Computed values

* La2Ni6Al (P-3m1): r²SCAN EFG tensor eigenvalue Vzz for La -9.24 ×10²¹ V/m², asymmetry parameter η of the La EFG tensor 0.00, abs(CQ) for La 46.0 MHz, frequency of the uppermost La NQR line 9.87 MHz, EFG tensor eigenvalue Vzz for Ni -4.46 ×10²¹ V/m², asymmetry parameter η of the Ni EFG tensor 0.75